DFT results

Compound & Space group & Functional & Nearest neighbours (Cu–Br) [Å] & Nearest neighbours (Ag–Br) [Å] & Nearest neighbours (Na–Br) [Å] \\
\hline
NaAgCuBr5 & C2/c, no. 15 & r2SCAN+U+rVV10 & 2.37 & 2.59 & 2.97 \\